With r²SCAN+rVV10, we obtain for Ga₅As₃Te₃ in Pmm2 a formation enthalpy of -0.40 eV atom⁻¹.

With a dielectric-dependent hybrid + SOC, we obtain for a NaTaO₃/LaAlₓIn₁₋ₓO₃ (x = 0.5) heterostructure, strained to GdScO₃ (001) a ΔEv (NaTaO₃ relative to LaAl₀.₅In₀.₅O₃) of -0.062 eV, a calculated bandgap of NaTaO₃ of 4.162 eV and a calculated bandgap of LaAl₀.₅In₀.₅O₃ of 6.271 eV.

Calculations on VCr₂MnTe₆ in P3̄1c with r2SCAN meta-GGA yield a G of 27 GPa and an E of 69 GPa.

With r2SCAN meta-GGA, we obtain for G-phase Co₁₆Nb₆Ge₇ a maximum local moment m_max of 1.38 μB, a volume magnetization μ0M of 0.00 T, a magnitude of the spin polarization at the Fermi level of 0.00 % and a FM stabilisation energy against the most favourable competing order of -39 meV per magnetic atom.